First-principles data

compound, space group, case, method, remark, result
ZrRhIr2, "P4/mmm, no. 123", -, r²SCAN, -, energy above the hull (EAH) 0.0 meV per atom; cohesive energy 7.13 eV/atom; electronic DOS g(E_F) 0.66 per eV per atom; bare linear specific-heat coefficient γ_b 6.24 mJ/(mol K²); crystallographic density D_x 15.63 g/cc; formation energy per atom including spin-orbit coupling -0.781 eV/atom
FeCoAl2, "Fm-3m, no. 225", "(110) surface plane, 8.0 Å thick film", PBEsol+DMFT, -, linear specific heat coefficient γ 28.808 mJ/(mol K²)
BaCu2InSe4, "I-42m, no. 121", -, r2SCAN+rVV10, -, energy above the hull (EAH) 84 meV per atom; cohesive energy 3.84 eV/atom; electronic DOS g(E_F) 0.48 per eV per atom; bare linear specific-heat coefficient γ_b 8.96 mJ/(mol K²); crystallographic density D_x 5.79 g/cc
amorphous Co46Fe29B20Ta5, -, -, r²SCAN, a learned potential made the glass, vibrational entropy at 300 K 3.08 k_B per atom; E_ZPE 47.5 meV per atom